Pd<sub>3</sub>As in I-4, #82
functional: r²SCAN
unit cell volume (32 atoms): 491.5 Å³

SiS in Cmc2<sub>1</sub>, #36
functional: r²SCAN+rVV10
unit cell volume (8 atoms): 176.6 Å³